* Li₂SiOS₂ (No. 36): r2SCAN shifted to the HSE06 gap index of refraction along a at a wavelength of 589 nm 2.04, nb(589 nm) 1.88, refractive index n in the crystallographic c direction at λ = 589 nm 1.85
* Sn₂Cu₄Sc₃ (No. 189): r²SCAN average Sc Bader charge 1.52 e, average Cu Bader charge -0.51 e, average Sn Bader charge -1.27 e
* lithia (No. 194), (101̄0)-oriented surface: r²SCAN surface ionization energy 3.67 eV
* Tc₂NiLiO₈ (No. 164): r2SCAN+U average volume per atom 12.7 Å³ per atom
* copper iron tin sulfide (No. 111), (001)-oriented surface, terminated by a half layer of Cu, with 2 S beneath: r²SCAN change in distance of the outermost Cu atoms from the slab midplane on relaxation -1.09 Å
* SrIr2GeSi (P4/nmm), 193Ir Mössbauer spectrum: r²SCAN ⟨δ⟩ relative to Ir metal 0.48 mm/s
* WDy₆O₁₂ (No. 148), (0001)-oriented surface: r2SCAN+rVV10 (remark: 4f levels left out) semilocal electron affinity χ = E_vac − EC 3.01 eV, semilocal ionisation potential IP = E_vac − EV 6.36 eV
* Sn₂Zn₂Sb₃P (No. 5): r²SCAN crystal density 5.47 g/cc, E_compound − E_competing phases 22 meV atom⁻¹, cohesive energy Ec 2.69 eV atom⁻¹
* Sr2Pt8As (Amm2): r²SCAN ε2^inter(0.5 eV) 79, ε2^inter(0.75 eV) 53, ε2^inter(1 eV) 46, ε2^inter(1.25 eV) 33, ε2^inter(1.5 eV) 30, ε2^inter(2 eV) 22
* Co₅Mn₆Ge (No. 65): r²SCAN C44 141 GPa, C55 140 GPa, C66 63.0 GPa
* Rh2MnAl (P4/mmm): r²SCAN average Rh Bader charge -1.40 e, average Mn Bader charge 0.84 e, average Al Bader charge 1.96 e
* MgSrBaAs₂ (No. 36), temp. 300 K: r2SCAN+rVV10 frequency below which phonons contribute 50% of κL 38 cm⁻¹, frequency below which phonons contribute 90% of κL 98 cm⁻¹